DFT results

Y3AuAl3Ge2 (space group P31m, No. 157), Sr at the Y position (SrY), 1 of 9 replaced; HSE; substitution energy: 1.1 eV
Sr2Pd6AsTe (space group Pmmn, No. 59); r²SCAN; electrons per atom (filled shells, Pd 4d): 9.4; band centre from the Fermi level (filled shells, Pd 4d): -2.94 eV; electrons per atom (filled shells, As 4s): 1.6; band centre from the Fermi level (filled shells, As 4s): -12.26 eV; electrons per atom (filled shells, As 4p): 3.8; band centre from the Fermi level (filled shells, As 4p): -4.15 eV
Ag3VSe3S (space group R3m, No. 160), Fe at the vanadium position (Fe(V)); HSE; transition level above valence band (0/-1): 0.36 eV; transition level below conduction band (0/-1): 1.19 eV; transition level above valence band (-1/-2): 1.04 eV; transition level below conduction band (-1/-2): 0.51 eV
UReB4 (0 1 0) (space group Cmmm, No. 65), thickness t = 9.3 Å; MS1 (remark: doubtful: it includes the strain energy of another functional's geometry); surface energy: 2.8 J/m2
ScSeCl (space group Pmmn, No. 59); HSE06+D3; lattice constant a: 3.749 Å; lattice constant b: 5.354 Å; lattice constant c: 7.581 Å; density: 3.478 g/cm³; mean distance to the nearest neighbour: 2.565 Å
Hf2ZrZn (space group P4mm, No. 99); r²SCAN; plasma frequency: 4.03 eV; rms Fermi velocity: 3.82 ×10⁵ m/s; resistivity times mean free path: 12.7 ×10⁻¹⁶ Ω m²; lowest plasma frequency: 2.89 eV; highest plasma frequency: 4.49 eV; resistivity times mean free path along best axis: 10.4 ×10⁻¹⁶ Ω m²
CsLiMoO4 (space group F-43m, No. 216), holes; HSE06 with spin–orbit coupling; Seebeck coefficient at 900 K (doping 1e+18 per cm³): 882 μV/K; Seebeck coefficient at 900 K (doping 1e+19 per cm³): 684 μV/K; Seebeck coefficient at 900 K (doping 1e+20 per cm³): 486 μV/K; Seebeck coefficient at 900 K (doping 1e+21 per cm³): 286 μV/K
Sr(VO)2(PO4)2 (space group Fdd2, No. 43); r2SCAN+U; formation energy: -2.7 eV/atom
Rh2Te2IBr (space group Cm, No. 8); r2SCAN+rVV10; isochoric specific heat at 298 K: 0.215 J/(g K)
La2Mg4NiCu (space group Amm2, No. 38); r²SCAN; superconducting temperature at other mu star (0.10): 0.13 K; superconducting temperature at other mu star (0.16): 0.00 K
Er2Al3N5 (space group P2/m, No. 10); r²SCAN; density: 6.57 g/cm³; energy above competing phases: 261 meV/atom
Zn3InAlSe6 (space group R3, No. 146), electron carriers; r2SCAN with spin–orbit coupling; highest power factor over relaxation time (with a coefficient of at least 100 microvolt per K, 900 K): 8.0 ×10¹⁰ W/(m K² s)
Gd2CuS2Te2O14 (space group P-1, No. 2), neutral O-site vacancy (VO) (site 3 of 7), 42-atom supercell, referenced to the pure elements; HSE (remark: doubtful: it includes the strain energy of another functional's geometry); formation energy: 3.1 eV
SrFeF5 (space group C2/c, No. 15); r2SCAN+U; nearest neighbours (Fe–F): 1.88 Å; nearest neighbours (Sr–F): 2.38 Å
Ag2CuSnTe4 (1 0 0) (space group I-42m, No. 121), thickness t = 9.2 Å; HISS; density of states within about 0.2 eV of the Fermi level: 0.295 states/eV per atom
diamond cubic Si, Te–Bi defect pair (TeSi–BiSi); r²SCAN; binding energy (positive if they attract) (Bi_Si(+1) + Te_Si(+2) → Bi_Si–Te_Si(+3)): -0.79 eV; binding energy (positive if they attract) (Bi_Si(+1) + Te_Si(0) → Bi_Si–Te_Si(+1)): 0.48 eV
Mo3S4Se2 (space group P3m1); rVV10; lowest optical phonon at the zone centre (negative if imaginary): 22.27 cm⁻¹
KNa2SbSe3S (space group Cm); PET-MAD-S 1.6 (machine-learned potential); lowest optical phonon at the zone centre (negative if imaginary): 51.20 cm⁻¹
InSbSe3 (space group P3m1, No. 156), isolated sheet, 1-layer slab; r2SCAN+D3(BJ); cleavage energy: 0.3 J/m2
AgCuHgSnTe4 (space group I-4); r²SCAN; formation energy: -0.2 eV/atom
fcc Kr; r2SCAN+rVV10; energy above hull: 0.0 meV/atom; cohesive energy: 0.14 eV/atom; density: 3.21 g/cm³ [experiment: cohesive energy = 0.116 eV per atom (solid, 0 K), density = 2.8 g/cm³ (solid, solid)]
GeV3O9 (space group Cc, No. 9); r2SCAN+U and HSE06; elastic constant (C44): 19.8 GPa; elastic constant (C55): 46.8 GPa; elastic constant (C66): 44.7 GPa; elastic constant (C15): -12.4 GPa; elastic constant (C25): 3.5 GPa; elastic constant (C35): 11.5 GPa
V2GaC (space group P63/mmc), Pb substituting for Ga, 1 in 8; r2SCAN+SOC (remark: doubtful: it includes the strain energy of another functional's geometry); substitution energy: 1.7 eV
K2Zn13Te14 (space group Cmm2); r2SCAN+rVV10; density: 5.33 g/cm³; energy above competing phases: 63 meV/atom; cohesive energy: 2.58 eV/atom; states at Fermi level: 0.11 per eV per atom